DFT results

AgPtSbO₆ in P3̄1c / DFT-r2SCAN / net spin moment 0.00 μB per atom
La3Au4Zn4 in Immm / DFT-r2SCAN / optical dielectric constant (real part, 633 nm) -8.3 / dielectric loss factor ε″ at 633 nm wavelength 13
BiNiO(AsO₄) in P1̄, (100) facet / HSE06, as a correction to r2SCAN+U+rVV10 / surface HSE06-calculated ionization energy (IE) 6.48 eV / surface hybrid-functional (HSE06) electron affinity at the most stable facet 2.12 eV
P41212 SiO2(100) on P-4m2 AlInAs2(112) [zincblende (110)] / r2SCAN+rVV10 with HSE06 band edges / valence band discontinuity ΔEv (positive if higher in SiO₂) -3.52 eV / conduction band discontinuity ΔEc (positive if higher in SiO₂) 2.63 eV
sodium silver bromide (Na₃AgBr₄) in Pm3̄m / r2SCAN+rVV10 / electron DOS effective mass 0.29 m0 / electron effective density of states (Nc) at 300 K 3.8e+18 cm⁻³ / gap to the next-higher conduction band 2.32 eV / effective mass of holes 0.69 m0 / hole DOS effective mass 4.2 m0 / effective density of states for holes at T = 300 K 2.2e+20 cm⁻³
HgZn₅S₃Te₃ in P3m1 / PET-OMAD-S (machine-learned potential) / ΔEf -0.45 eV per atom
BaYMnSe4 in P-1 / r2SCAN+rVV10 / electron DOS effective mass 2.2 m0 / electron effective density of states (Nc) at 300 K 8.4e+19 cm⁻³ / ΔE to next CB (same spin) 0.00 eV / effective mass of holes 0.61 m0 / hole DOS effective mass 3.4 m0 / effective density of states for holes at T = 300 K 1.6e+20 cm⁻³
Ba₃SeO₆(112̄0) slab in R3̄ / DFT-r2SCAN / VBM depth below vacuum 5.27 eV
rubidium cadmium tin telluride (Rb₂CdSnTe₄) in I4̄2m / r2SCAN+rVV10 / average volume per atom 35.9 Å³ per atom
sodium lead uranium selenide (Na₂Pb₂USe₆) in C2/m / DFT-HSE06 / computed band gap 1.64 eV
intermetallic KAu₄In₂ in I4/mcm / DFT-r2SCAN / bulk modulus 72 GPa
intermetallic Sr₃Au₃Zn₂ in Cmcm / DFT-r2SCAN / average volume per atom 25.3 Å³ per atom